{"compound": "NaRb2TlF6", "space_group": "R-3, No. 148", "method": "SevenNet-0 (machine-learned potential)", "cell volume V (hexagonal axes) [Å³]": 541.4, "number of atoms in the cell": 30}
{"compound": "CrVF4", "space_group": "C2/m, No. 12", "method": "r2SCAN+U", "cell volume V [Å³]": 152.8, "number of formula units Z": 2}
{"compound": "InPb", "space_group": "P4/mmm, No. 123", "method": "HISS", "cell volume V [Å³]": 57.77, "number of formula units Z": 1}
{"compound": "SrPt2CuGa", "space_group": "I-4m2, No. 119", "method": "SevenNet-0 (machine-learned potential)", "cell volume V (10 atoms) [Å³]": 197.5}
{"compound": "RbScS2", "space_group": "R-3m, No. 166", "method": "hybrid DFT (HSE06)", "cell volume V (hexagonal axes, 12 atoms) [Å³]": 291.7}
{"compound": "cubic titanium dioxide", "space_group": "Fm-3m, No. 225", "method": "rigid-ion Morse (force field)", "cell volume V (12 atoms) [Å³]": 119.4}
{"compound": "NbTiSSe3", "space_group": "P3m1, No. 156", "method": "DFT (LDA)", "cell volume V (Z = 1) [Å³]": 119.3, "volume per atom [Å³]": 19.89}
{"compound": "CaCu4Mn2O8", "space_group": "I4/mmm, No. 139", "method": "r2SCAN+U", "cell volume V [Å³]": 399.9, "number of formula units Z": 2, "volume per atom [Å³]": 13.33}
{"compound": "Sr3Pd4Al7", "space_group": "C2/m, No. 12", "method": "DFT (r2SCAN)", "cell volume V [Å³]": 593.6, "number of atoms in the cell": 28}
{"compound": "Al3Ga2P3Se3", "space_group": "Pmm2, No. 25", "method": "SCAN+rVV10", "cell volume V [Å³]": 244.2, "number of formula units Z": 1}
{"compound": "In5PAs4", "space_group": "R3m", "method": "GFN1-xTB (tight binding)", "cell volume V (hexagonal axes) [Å³]": 833.1, "number of formula units Z": 3}
{"compound": "CsKLi2Te2", "space_group": "P4mm, No. 99", "method": "DFT-PBEsol", "cell volume V [Å³]": 193.0, "number of formula units Z": 1, "volume per atom [Å³]": 32.16}